Computed values

## YCo4Ga (F-43m)
r2SCAN meta-GGA results
interband ε_2 at 0.5 eV: 97
interband ε_2 at 0.75 eV: 65
interband ε_2 at 1 eV: 32
interband ε_2 at 1.25 eV: 23
interband ε_2 at 1.5 eV: 22
interband ε_2 at 2 eV: 25

## C20H16Br2CuN8O8 (P-1)
r²SCAN+rVV10 results
spin splitting between the valence band edges: 0.03 eV
E_CBM(opposite spin) − E_CBM: 0.59 eV

## MgCd3Se4 (P-43m)
r²SCAN+rVV10 results
atomic volume: 27.8 Å³/atom

## Ag2CdO4 (I41/a), interstitial H, in equilibrium with the host's decomposition products
r²SCAN with HSE06 band edges results
remark: further charges may be stable
midgap formation energy: 0.29 eV

## CsNb4Br11 (Pmma), S-for-Br substitution, Wyckoff site 4j, x = 0.09, y = 0.5, z = 0.22, optimal growth conditions for forming the defect
r²SCAN+rVV10 with HSE06 band edges results
ΔE_f(q = +1) with the Fermi energy at the VBM: 0.50 eV
ΔE_f(q = 0) with the Fermi energy at the VBM: 0.55 eV
ΔE_f(q = -1) with the Fermi energy at the VBM: 1.43 eV

## Hf3RhCu2Al3 (P31m), neutral Al-on-Cu antisite, 54-atom cell
r²SCAN-L results
near-Fermi-level density of states (DOS, window half-width ≈ 0.4 eV): 0.566 states/eV per atom

## Cu3CrTe2S2 (Cmm2)
r2SCAN meta-GGA results
total magnetic moment per atom: 0.00 Bohr magnetons per atom

## SrO2 (Pnma)
r2SCAN meta-GGA results
bulk modulus: 70.0 GPa

## a-In0.83W0.17O1.755
r²SCAN+rVV10 results
remark: a learned potential made the glass
gravimetric density: 7.021 g cm⁻³
E-modulus: 92.733 GPa
⟨CN_cation⟩: 5.645
bond length averaged over all bonds: 2.113 Å
formation energy: -1.897 eV atom⁻¹

## Ba4TiSb4 (P42/nmc), Ti vacancy
r²SCAN+rVV10 with HSE06 band edges results
remark: further charges may be stable
zero-phonon line for hole capture in charge state -2: 0.56 eV
reorganization energy for hole capture by the q = -2 defect: 0.29 eV
mean phonon energy ħω for hole capture at q = -2: 7 meV
lower bound on the HR factor for hole capture at charge -2: 39.3
ΔE_b (classical, nonradiative hole capture, q = -2): 0.06 eV

## rock-salt AlN, Ni-for-Al substitution
r²SCAN with HSE06 band edges results
emission FWHM at 300 K for electron capture in charge state 0: 0.65 eV

## PbZrO3(100) (Pbam) on an As2S3(010) (P21/c) substrate
r²SCAN+rVV10 with HSE06 band edges results
ΔE_v (film relative to the substrate): -0.19 eV
ΔE_c (film relative to the substrate): 0.64 eV